DFT results

Formula & Space group & Functional & Remark & Result \\
\hline
C3GeSn4 & P3m1 & GGA-PBE & - & volume of the unit cell 154.3 Å³; number of formula units Z 1 \\
Al5GaSi6P6 & Cm & GGA-PBEsol & - & unit cell volume (36 atoms) 732.3 Å³ \\
rubidium yttrium ruthenium hydride RbYRuH6 & F-43m & MACE-MPA-0 (machine-learned potential) & - & unit cell volume (36 atoms) 416.2 Å³; volume per atom 11.56 Å³ \\
beryllium zinc sulfide BeZnS2 & Cm & GGA-PBEsol & - & unit-cell volume 133.5 Å³; number of formula units Z 2; volume per atom 16.69 Å³ \\
BiCsKLaSe4 & P2/m & GGA-PBEsol & - & unit-cell volume (8 atoms) 262.4 Å³ \\
S4SiTi & I4_1/amd & PET-OMat-S (machine-learned potential) & - & unit cell volume 472.5 Å³; number of formula units Z 4; volume per atom 19.69 Å³ \\
Li-Ba compound Li2Ba & Fd-3m & r²SCAN & - & volume of the conventional unit cell (24 atoms) 854.9 Å³ \\
Ta-Co-Fe compound Ta4CoFe3 & P4/mmm & PET-OMat-S (machine-learned potential) & - & unit-cell volume 115.3 Å³; number of formula units Z 1 \\
cadmium aluminum selenide CdAl2Se4 & Pc & HSEsol & - & cell volume 353.2 Å³; number of atoms in the cell 14 \\
Cu4I2Te & P-3m1 & HSE06+D3 & - & volume of the unit cell (7 atoms) 155.9 Å³ \\
cesium barium indium fluoride CsBaInF6 & Imma & r²SCAN & - & unit cell volume 739.8 Å³; number of atoms in the cell 36 \\
As2Mn23O50 & R-3 & r2SCAN+U+rVV10 & - & volume of the conventional unit cell (hexagonal axes, 225 atoms) 2792 Å³; volume per atom 12.41 Å³ \\
lead zinc mercury telluride Pb2ZnHgTe4 & Cmmm & r²SCAN & - & unit cell volume (16 atoms) 514.8 Å³ \\
Ir4PdPt3 & I4/mmm & HSE & - & unit cell volume 231.7 Å³; number of formula units Z 2; volume per atom 14.48 Å³ \\
Cu-Al compound Cu4Al3 & R3m & PET-OMat-S (machine-learned potential) & - & conventional cell volume (hexagonal axes) 283.2 Å³; number of formula units Z 3; volume per atom 13.48 Å³ \\
cesium silver iridium chloride CsAgIrCl6 & P312 & r2SCAN+rVV10 & - & unit cell volume 281.3 Å³; number of atoms in the cell 9 \\
sodium barium plutonium oxide NaBa3Pu2O9 & Cm & r²SCAN & - & unit-cell volume 483.0 Å³; number of atoms in the cell 30 \\
Na2FeIO6 & R-3 & r²SCAN & - & unit cell volume (hexagonal axes, 30 atoms) 330.3 Å³ \\
SrAu2GaSn & Imm2 & OFR2 & - & cell volume V 225.1 Å³; number of atoms in the cell 10 \\
Ca-Mg-Al compound CaMg2Al2 & Cm & GGA-PBEsol & - & unit-cell volume (Z = 4) 480.8 Å³ \\
Ag2ClF & P4/mmm & GGA-PBEsol & - & volume of the unit cell 69.46 Å³; number of formula units Z 1 \\
Fe-Co-Zn compound FeCo4Zn5 & P4/mmm & SevenNet-l3i5 (machine-learned potential) & doubtful: it relaxed to a cell whose proportions differ from the given one's by over 8% & unit cell volume 123.4 Å³; number of atoms in the cell 10 \\
Sc-Pd-Pt-Sn compound Sc3Pd2PtSn3 & P-6 & GGA-PBEsol & - & unit cell volume 170.8 Å³; number of atoms in the cell 9; volume per atom 18.98 Å³ \\
VN & P63mc & CHGNet 0.3.0 (machine-learned potential) & doubtful: it relaxed to a cell whose proportions differ from the given one's by over 8% & conventional cell volume (Z = 2) 42.42 Å³ \\
C26H26Br2N2O3 & P-1 & HSE06+D3(BJ) & doubtful: the cell isn't fully relaxed & volume of the unit cell (Z = 2) 1241 Å³ \\
titanium tungsten nitride TiW2N3 & P-6m2 & r²SCAN & - & volume of the conventional unit cell (Z = 1) 60.01 Å³ \\
NiIn3V4O16 & P-1 & r2SCAN+U & - & conventional cell volume (Z = 1) 310.6 Å³ \\
La-Y-In-Al compound LaYInAl & F-43m & rev-vdW-DF2 & - & unit-cell volume 434.6 Å³; number of formula units Z 4 \\
barium scandium indium nitride Ba3ScInN4 & P2_1/m & r2SCAN+rVV10 & - & unit-cell volume (36 atoms) 805.0 Å³ \\
AgCu2PSe4 & I-42m & r²SCAN & - & volume of the conventional unit cell 348.0 Å³; number of atoms in the cell 16; volume per atom 21.75 Å³ \\
silver oxide AgO & P4_2/mmc & PET-OMAD-S (machine-learned potential) & - & cell volume 56.88 Å³; number of atoms in the cell 4 \\
Zn-In-Al compound Zn2InAl2 & I4/mmm & HSE & - & unit cell volume 188.4 Å³; number of formula units Z 2 \\